Computed values

orthorhombic CaSnSb2O8 in Cmmm
functional: HSE06 hybrid DFT
energy of formation: -1.7 eV/atom